Computed values

[DFT-r2SCAN] tetragonal BeCu2Mn (space group P4/mmm): ρ = 7.03 g/cm³, cohesive energy (E_coh) = 3.78 eV atom⁻¹, DOS at EF = 0.292 per eV per atom
[DFT-PBE] monoclinic ordered AgTe0.5S1.5 (space group Cc): ρ = 4.92 g/cm³, energy above the convex hull of competing phases = 0 meV/atom, cohesive energy (E_coh) = 2.81 eV atom⁻¹
[r2SCAN+U] triclinic Co2Ba2O5 (space group P-1): ρ = 5.83 g/cm³
[r2SCAN+rVV10] cubic MnCs2Cl6 (space group Fm-3m): ρ = 3.45 g/cm³, energy above the convex hull of competing phases = -79 meV/atom, cohesive energy (E_coh) = 3.29 eV atom⁻¹
[DFT-r2SCAN] orthorhombic Ni4La3 (space group Immm): ρ = 7.28 g/cm³, energy above the convex hull of competing phases = 10 meV/atom, cohesive energy (E_coh) = 4.60 eV atom⁻¹, DOS at EF = 0.82 per eV per atom
[DFT-r2SCAN] cubic Cu2TiMg (space group Fm-3m): ρ = 5.76 g/cm³, energy above the convex hull of competing phases = 45 meV/atom, cohesive energy (E_coh) = 3.63 eV atom⁻¹, DOS at EF = 0.50 per eV per atom
[DFT-r2SCAN] NaBa2AuO4 (space group P4/mmm): ρ = 6.91 g/cm³, energy above the convex hull of competing phases = -36 meV/atom, cohesive energy (E_coh) = 4.45 eV atom⁻¹
[DFT-r2SCAN] tetragonal ThSbN (space group I4/mmm): ρ = 8.62 g/cm³, energy above the convex hull of competing phases = 8 meV/atom, cohesive energy (E_coh) = 5.89 eV atom⁻¹, DOS at EF = 0.18 per eV per atom